Task: estimate the r²SCAN result for monoclinic Ag2NpO2(PO4)2 (C2/m).
Answer: volume of the conventional unit cell 424.2 Å³ and number of atoms in the cell 30

Task: estimate the r²SCAN result for Ba2ScRuO6 (P4/mmm).
Answer: volume of the conventional unit cell 135.9 Å³ and number of atoms in the cell 10

Q: What does r²SCAN give for monoclinic Bi3RuTi2O9 (C2/m)?
A: The volume of the conventional unit cell (30 atoms) is 383.6 Å³.

Q: What does GGA-PBEsol give for orthorhombic Zn3SeTe2 (Pmm2)?
A: The volume of the conventional unit cell is 311.7 Å³ and the number of formula units Z is 2.